Task: estimate the r²SCAN result for orthorhombic V2NiRh3 (space group Cmmm).
Answer: imaginary part of the dielectric constant due to interband transitions at 0.5 eV 74, imaginary part of the dielectric constant due to interband transitions at 0.75 eV 67, imaginary part of the dielectric constant due to interband transitions at 1 eV 65, imaginary part of the dielectric constant due to interband transitions at 1.25 eV 68, imaginary part of the dielectric constant due to interband transitions at 1.5 eV 59 and imaginary part of the dielectric constant due to interband transitions at 2 eV 48

Task: estimate the r2SCAN+rVV10 result for tetragonal CaInSb (space group I4/mmm).
Answer: imaginary part of the dielectric constant due to interband transitions at 3 eV 12 and imaginary part of the dielectric constant due to interband transitions at 5 eV 5.6

Q: What does r²SCAN give for hexagonal ScPt3Al2 (space group P63/mmc)?
A: The imaginary part of the dielectric constant due to interband transitions at 0.5 eV is 29, the imaginary part of the dielectric constant due to interband transitions at 0.75 eV is 29, the imaginary part of the dielectric constant due to interband transitions at 1 eV is 41, the imaginary part of the dielectric constant due to interband transitions at 1.25 eV is 29, the imaginary part of the dielectric constant due to interband transitions at 1.5 eV is 18 and the imaginary part of the dielectric constant due to interband transitions at 2 eV is 14.

Task: estimate the r²SCAN result for tetragonal Ag5Zn3 (space group P4/mmm).
Answer: imaginary part of the dielectric constant due to interband transitions at 0.5 eV 52, imaginary part of the dielectric constant due to interband transitions at 0.75 eV 17, imaginary part of the dielectric constant due to interband transitions at 1 eV 10, imaginary part of the dielectric constant due to interband transitions at 1.25 eV 4.4, imaginary part of the dielectric constant due to interband transitions at 1.5 eV 2.3 and imaginary part of the dielectric constant due to interband transitions at 2 eV 1.8

Task: estimate the r2SCAN+rVV10 result for Pr3AlN (space group Pm-3m).
Answer: imaginary part of the dielectric constant due to interband transitions at 3 eV 11 and imaginary part of the dielectric constant due to interband transitions at 5 eV 5.7

Q: What does r²SCAN give for Fe2Ni (space group Immm)?
A: The imaginary part of the dielectric constant due to interband transitions at 3 eV is 14 and the imaginary part of the dielectric constant due to interband transitions at 5 eV is 5.9.

Task: estimate the r²SCAN result for orthorhombic ordered PtIn0.5Ga0.5 (space group Pmmn).
Answer: imaginary part of the dielectric constant due to interband transitions at 0.5 eV 32, imaginary part of the dielectric constant due to interband transitions at 0.75 eV 28, imaginary part of the dielectric constant due to interband transitions at 1 eV 16, imaginary part of the dielectric constant due to interband transitions at 1.25 eV 13, imaginary part of the dielectric constant due to interband transitions at 1.5 eV 17 and imaginary part of the dielectric constant due to interband transitions at 2 eV 15

Task: estimate the r²SCAN result for CaMg2Ag2 (space group I4/mmm).
Answer: imaginary part of the dielectric constant due to interband transitions at 0.5 eV 69, imaginary part of the dielectric constant due to interband transitions at 0.75 eV 51, imaginary part of the dielectric constant due to interband transitions at 1 eV 34, imaginary part of the dielectric constant due to interband transitions at 1.25 eV 26, imaginary part of the dielectric constant due to interband transitions at 1.5 eV 13 and imaginary part of the dielectric constant due to interband transitions at 2 eV 5.2

Q: What does r²SCAN give for monoclinic Ca3Pd7Ga4 (space group C2/m)?
A: The imaginary part of the dielectric constant due to interband transitions at 3 eV is 9.4 and the imaginary part of the dielectric constant due to interband transitions at 5 eV is 4.5.

Task: estimate the r²SCAN result for hexagonal CeCrGe3 (space group P63/mmc).
Answer: imaginary part of the dielectric constant due to interband transitions at 0.5 eV 40, imaginary part of the dielectric constant due to interband transitions at 0.75 eV 29, imaginary part of the dielectric constant due to interband transitions at 1 eV 24, imaginary part of the dielectric constant due to interband transitions at 1.25 eV 26, imaginary part of the dielectric constant due to interband transitions at 1.5 eV 27 and imaginary part of the dielectric constant due to interband transitions at 2 eV 26

Task: estimate the r²SCAN result for orthorhombic NbNiCu (space group Immm).
Answer: imaginary part of the dielectric constant due to interband transitions at 3 eV 19 and imaginary part of the dielectric constant due to interband transitions at 5 eV 8.7

Task: estimate the r²SCAN result for orthorhombic ordered W0.5Mo0.5C (space group Pmm2).
Answer: imaginary part of the dielectric constant due to interband transitions at 0.5 eV 3.8, imaginary part of the dielectric constant due to interband transitions at 0.75 eV 4.1, imaginary part of the dielectric constant due to interband transitions at 1 eV 7.1, imaginary part of the dielectric constant due to interband transitions at 1.25 eV 9.6, imaginary part of the dielectric constant due to interband transitions at 1.5 eV 11 and imaginary part of the dielectric constant due to interband transitions at 2 eV 13

Task: estimate the r²SCAN result for antiperovskite Sc3AlC (space group Pm-3m).
Answer: imaginary part of the dielectric constant due to interband transitions at 0.5 eV 26, imaginary part of the dielectric constant due to interband transitions at 0.75 eV 21, imaginary part of the dielectric constant due to interband transitions at 1 eV 18, imaginary part of the dielectric constant due to interband transitions at 1.25 eV 17, imaginary part of the dielectric constant due to interband transitions at 1.5 eV 14 and imaginary part of the dielectric constant due to interband transitions at 2 eV 11

Q: What does r²SCAN give for Ta3WMo8 (space group Immm)?
A: The imaginary part of the dielectric constant due to interband transitions at 0.5 eV is 48, the imaginary part of the dielectric constant due to interband transitions at 0.75 eV is 37, the imaginary part of the dielectric constant due to interband transitions at 1 eV is 40, the imaginary part of the dielectric constant due to interband transitions at 1.25 eV is 38, the imaginary part of the dielectric constant due to interband transitions at 1.5 eV is 32 and the imaginary part of the dielectric constant due to interband transitions at 2 eV is 25.

Q: What does r²SCAN give for YAsO (space group Imm2)?
A: The imaginary part of the dielectric constant due to interband transitions at 0.5 eV is 0.55, the imaginary part of the dielectric constant due to interband transitions at 0.75 eV is 0.40, the imaginary part of the dielectric constant due to interband transitions at 1 eV is 0.72, the imaginary part of the dielectric constant due to interband transitions at 1.25 eV is 8.4, the imaginary part of the dielectric constant due to interband transitions at 1.5 eV is 15 and the imaginary part of the dielectric constant due to interband transitions at 2 eV is 22.

Task: estimate the r²SCAN result for orthorhombic Zr3Rh (space group Cmcm).
Answer: imaginary part of the dielectric constant due to interband transitions at 0.5 eV 99, imaginary part of the dielectric constant due to interband transitions at 0.75 eV 64, imaginary part of the dielectric constant due to interband transitions at 1 eV 50, imaginary part of the dielectric constant due to interband transitions at 1.25 eV 38, imaginary part of the dielectric constant due to interband transitions at 1.5 eV 35 and imaginary part of the dielectric constant due to interband transitions at 2 eV 26

Task: estimate the r²SCAN result for ScAuGa2 (space group P4/mmm).
Answer: imaginary part of the dielectric constant due to interband transitions at 0.5 eV 31, imaginary part of the dielectric constant due to interband transitions at 0.75 eV 40, imaginary part of the dielectric constant due to interband transitions at 1 eV 30, imaginary part of the dielectric constant due to interband transitions at 1.25 eV 26, imaginary part of the dielectric constant due to interband transitions at 1.5 eV 24 and imaginary part of the dielectric constant due to interband transitions at 2 eV 21

Task: estimate the r²SCAN result for tetragonal Ca2Pd4CuAs3 (space group P-4m2).
Answer: imaginary part of the dielectric constant due to interband transitions at 0.5 eV 53, imaginary part of the dielectric constant due to interband transitions at 0.75 eV 30, imaginary part of the dielectric constant due to interband transitions at 1 eV 24, imaginary part of the dielectric constant due to interband transitions at 1.25 eV 20, imaginary part of the dielectric constant due to interband transitions at 1.5 eV 16 and imaginary part of the dielectric constant due to interband transitions at 2 eV 13

Task: estimate the r²SCAN result for tetragonal TiNiIrGa (space group I-4m2).
Answer: imaginary part of the dielectric constant due to interband transitions at 0.5 eV 40, imaginary part of the dielectric constant due to interband transitions at 0.75 eV 31, imaginary part of the dielectric constant due to interband transitions at 1 eV 29, imaginary part of the dielectric constant due to interband transitions at 1.25 eV 30, imaginary part of the dielectric constant due to interband transitions at 1.5 eV 31 and imaginary part of the dielectric constant due to interband transitions at 2 eV 26

Q: What does r²SCAN give for tetragonal Cu5Zn2Si (space group I4/mmm)?
A: The imaginary part of the dielectric constant due to interband transitions at 3 eV is 9.4 and the imaginary part of the dielectric constant due to interband transitions at 5 eV is 6.9.

Task: estimate the r²SCAN result for hexagonal SrPd3CuB (space group P6/mmm).
Answer: imaginary part of the dielectric constant due to interband transitions at 0.5 eV 55, imaginary part of the dielectric constant due to interband transitions at 0.75 eV 30, imaginary part of the dielectric constant due to interband transitions at 1 eV 22, imaginary part of the dielectric constant due to interband transitions at 1.25 eV 15, imaginary part of the dielectric constant due to interband transitions at 1.5 eV 14 and imaginary part of the dielectric constant due to interband transitions at 2 eV 23

Task: estimate the r²SCAN result for tetragonal Ca2LaZn2 (space group P4/mbm).
Answer: imaginary part of the dielectric constant due to interband transitions at 3 eV 6.8 and imaginary part of the dielectric constant due to interband transitions at 5 eV 4.1

Q: What does r²SCAN give for SrPd2Ag3 (space group P6/mmm)?
A: The imaginary part of the dielectric constant due to interband transitions at 3 eV is 8.6 and the imaginary part of the dielectric constant due to interband transitions at 5 eV is 3.2.

Task: estimate the r²SCAN result for orthorhombic Ca3Al2Si2 (space group Immm).
Answer: imaginary part of the dielectric constant due to interband transitions at 0.5 eV 2.9, imaginary part of the dielectric constant due to interband transitions at 0.75 eV 7.1, imaginary part of the dielectric constant due to interband transitions at 1 eV 12, imaginary part of the dielectric constant due to interband transitions at 1.25 eV 11, imaginary part of the dielectric constant due to interband transitions at 1.5 eV 8.4 and imaginary part of the dielectric constant due to interband transitions at 2 eV 15